InTaO3 (#221) by r2SCAN → D_calc 8.68 g/cc, formation energy ΔEcp relative to the most competing phases 210 meV per atom, cohesion energy 6.06 eV per atom, total density of states (TDOS) at EF 0.09 per eV per atom
La2FePdSi4 (Amm2) by r2SCAN → plasma energy ħω_p 2.16 eV, root mean square (RMS) electron velocity on the Fermi surface 2.38 ×10⁵ m/s, resistivity–mean free path product (ρλ) 27.6 ×10⁻¹⁶ Ω m², plasma frequency along the direction where it is lowest 1.91 eV, largest principal plasma frequency 2.43 eV, electrical resistivity times electron mean free path (ρ·λ) for transport along the best axis 24.0 ×10⁻¹⁶ Ω m²
Si3GeSn2 (#156) by r2SCAN → E_f 0.13 eV per atom
cubic Y2O3 (#206), yttrium-site vacancy by PBE0 (remark: the host may rearrange around v_Y(+2); the host may rearrange around v_Y(+1); a lower state of v_Y(+2) may be missing) → (2+/+) level relative to the valence band maximum 1.07 eV